DFT results

cesium tetrafluoroarsenate(III) (CsAsF₄) in P2₁, monoclinic by DFT (r2SCAN) => electrons per atom (filled shells, F 2p) 5.6, band centre from the valence band top (filled shells, F 2p) -3.06 eV
AuIrSb₄ in P2₁/c, monoclinic by DFT (r2SCAN) => electrons per atom (filled shells, Ir 5d) 8.1, band centre from the Fermi level (filled shells, Ir 5d) -2.84 eV, electrons per atom (filled shells, Au 5d) 9.5, band centre from the Fermi level (filled shells, Au 5d) -5.34 eV, electrons per atom (filled shells, Sb 5s) 1.7, band centre from the Fermi level (filled shells, Sb 5s) -9.34 eV
C₉H₁₇CoN₆ in P1̄, triclinic by r²SCAN+rVV10 => electrons per atom (filled shells, Co 3d) 7.5, band centre from the valence band top (filled shells, Co 3d) -1.05 eV, electrons per atom (filled shells, C 2p) 2.8, band centre from the valence band top (filled shells, C 2p) -4.21 eV, electrons per atom (filled shells, N 2p) 3.7, band centre from the valence band top (filled shells, N 2p) -3.55 eV
RbAg2BiCl6 in R3 by r²SCAN+rVV10 => electrons per atom (filled shells, Rb 4p) 6.0, band centre from the valence band top (filled shells, Rb 4p) -9.93 eV, electrons per atom (filled shells, Ag 4d) 9.9, band centre from the valence band top (filled shells, Ag 4d) -1.96 eV, electrons per atom (filled shells, Bi 6s) 2.0, band centre from the valence band top (filled shells, Bi 6s) -9.99 eV
Si5O(PO4)6 in R-3 by DFT (r2SCAN) => electrons per atom (filled shells, Si 3p) 1.0, band centre from the valence band top (filled shells, Si 3p) -6.73 eV, electrons per atom (filled shells, P 3p) 1.1, band centre from the valence band top (filled shells, P 3p) -5.91 eV, electrons per atom (filled shells, O 2p) 5.1, band centre from the valence band top (filled shells, O 2p) -3.35 eV
NbCs₂Br₆ in Fm3̄m, cubic by r²SCAN+rVV10 => electrons per atom (filled shells, Cs 5p) 6.0, band centre from the valence band top (filled shells, Cs 5p) -8.17 eV, electrons per atom (filled shells, Nb 4d) 3.7, electrons per atom (filled shells, Br 4p) 5.4, band centre from the valence band top (filled shells, Br 4p) -3.10 eV
Hf3Au4Ge2 in P-62m by DFT (r2SCAN) => electrons per atom (filled shells, Ge 4p) 3.3, band centre from the Fermi level (filled shells, Ge 4p) -4.18 eV
Cr3GaC in Pm-3m by DFT (r2SCAN) => electrons per atom (filled shells, C 2p) 3.3, band centre from the Fermi level (filled shells, C 2p) -4.87 eV
MgAsS₃ in C2/m, monoclinic by r²SCAN+rVV10 => electrons per atom (filled shells, As 4s) 1.4, band centre from the valence band top (filled shells, As 4s) -12.37 eV, electrons per atom (filled shells, As 4p) 2.8, electrons per atom (filled shells, S 3p) 4.7, band centre from the valence band top (filled shells, S 3p) -1.93 eV
Fe₆Mn₆Sc in Immm, orthorhombic by DFT (r2SCAN) => electrons per atom (filled shells, Sc 3d) 1.9, band centre from the Fermi level (filled shells, Sc 3d) -1.96 eV, electrons per atom (filled shells, Mn 3d) 5.6, band centre from the Fermi level (filled shells, Mn 3d) -3.17 eV, electrons per atom (filled shells, Fe 3d) 6.8, band centre from the Fermi level (filled shells, Fe 3d) -2.52 eV
In₃O₃N in R3̄m, rhombohedral by DFT (r2SCAN) => electrons per atom (filled shells, In 5s) 0.6, band centre from the valence band top (filled shells, In 5s) -5.08 eV, electrons per atom (filled shells, In 5p) 0.8, band centre from the valence band top (filled shells, In 5p) -3.42 eV, electrons per atom (filled shells, O 2p) 4.9, band centre from the valence band top (filled shells, O 2p) -2.94 eV
PtPdNiHf in Pmmm, orthorhombic by DFT (r2SCAN) => electrons per atom (filled shells, Pt 5d) 8.9, band centre from the Fermi level (filled shells, Pt 5d) -4.66 eV
La₆PTe₅ in C2/m, monoclinic by r²SCAN+rVV10 => electrons per atom (filled shells, La 5d) 2.2, electrons per atom (filled shells, La 4f) 0.2, band centre from the Fermi level (filled shells, La 4f) -2.21 eV, electrons per atom (filled shells, P 3p) 3.7, band centre from the Fermi level (filled shells, P 3p) -2.88 eV, electrons per atom (filled shells, Te 5s) 1.6
U₂InTl₃Se₆ in C2/m, monoclinic by r²SCAN+rVV10 => electrons per atom (filled shells, U 6d) 2.2, electrons per atom (filled shells, U 5f) 3.0, band centre from the Fermi level (filled shells, U 5f) -0.69 eV, electrons per atom (filled shells, Se 4p) 4.4, band centre from the Fermi level (filled shells, Se 4p) -3.28 eV
HfNbB3 in Cmcm by DFT (r2SCAN) => electrons per atom (filled shells, Hf 5d) 3.0, band centre from the Fermi level (filled shells, Hf 5d) -4.21 eV, electrons per atom (filled shells, Nb 4d) 4.1, band centre from the Fermi level (filled shells, Nb 4d) -3.07 eV, electrons per atom (filled shells, B 2p) 2.5, band centre from the Fermi level (filled shells, B 2p) -4.89 eV
In₂Sr₃O₅F₂ in I4/mmm, tetragonal by DFT (r2SCAN) => electrons per atom (filled shells, F 2p) 5.7, band centre from the valence band top (filled shells, F 2p) -4.37 eV
Ti₃HfC₂Sb₂ in P3m1, trigonal by DFT (r2SCAN) => electrons per atom (filled shells, Hf 5d) 3.1, electrons per atom (filled shells, Ti 3d) 2.9, band centre from the Fermi level (filled shells, Ti 3d) -2.52 eV, electrons per atom (filled shells, C 2p) 3.4, band centre from the Fermi level (filled shells, C 2p) -3.62 eV, electrons per atom (filled shells, Sb 5s) 1.6
CaAu6Ge2 in P4/mmm by DFT (r2SCAN) => electrons per atom (filled shells, Au 5d) 9.7, band centre from the Fermi level (filled shells, Au 5d) -4.63 eV, electrons per atom (filled shells, Ge 4s) 1.5, band centre from the Fermi level (filled shells, Ge 4s) -9.47 eV, electrons per atom (filled shells, Ge 4p) 3.3, band centre from the Fermi level (filled shells, Ge 4p) -3.99 eV
Mo₃V₈Nb in P3m1, trigonal by DFT (r2SCAN) => electrons per atom (filled shells, Nb 4d) 4.2, band centre from the Fermi level (filled shells, Nb 4d) -2.00 eV, electrons per atom (filled shells, V 3d) 4.0, band centre from the Fermi level (filled shells, V 3d) -1.71 eV, electrons per atom (filled shells, Mo 4d) 5.2, band centre from the Fermi level (filled shells, Mo 4d) -2.18 eV
Ir₄MoNb₃ in Pmmm, orthorhombic by DFT (r2SCAN) => electrons per atom (filled shells, Nb 4d) 4.2, band centre from the Fermi level (filled shells, Nb 4d) -2.86 eV, electrons per atom (filled shells, Mo 4d) 5.2, band centre from the Fermi level (filled shells, Mo 4d) -2.70 eV, electrons per atom (filled shells, Ir 5d) 7.9, band centre from the Fermi level (filled shells, Ir 5d) -3.29 eV
C11H12O6 in P-1 by r²SCAN+rVV10 => electrons per atom (filled shells, C 2p) 2.6, band centre from the valence band top (filled shells, C 2p) -5.40 eV, electrons per atom (filled shells, H 1s) 0.6, band centre from the valence band top (filled shells, H 1s) -5.76 eV, electrons per atom (filled shells, O 2p) 4.5, band centre from the valence band top (filled shells, O 2p) -4.62 eV
NH₄FeCl₃ in P1, triclinic by r²SCAN+U+rVV10 => electrons per atom (filled shells, N 2p) 4.2, band centre from the valence band top (filled shells, N 2p) -8.83 eV, electrons per atom (filled shells, H 1s) 0.4, band centre from the valence band top (filled shells, H 1s) -8.83 eV, electrons per atom (filled shells, Fe 3d) 6.2, band centre from the valence band top (filled shells, Fe 3d) -3.81 eV
Al₂YN₃ in Cmc2₁, orthorhombic by DFT (r2SCAN) => electrons per atom (filled shells, Y 4d) 1.4, band centre from the valence band top (filled shells, Y 4d) -2.25 eV, electrons per atom (filled shells, Al 3p) 0.8, band centre from the valence band top (filled shells, Al 3p) -2.93 eV, electrons per atom (filled shells, N 2p) 4.5, band centre from the valence band top (filled shells, N 2p) -2.05 eV
Pb₃Se₂O₆I₂ in C2/c, monoclinic by DFT (r2SCAN) => electrons per atom (filled shells, I 5p) 5.4, band centre from the valence band top (filled shells, I 5p) -0.98 eV, electrons per atom (filled shells, O 2p) 4.9, band centre from the valence band top (filled shells, O 2p) -3.05 eV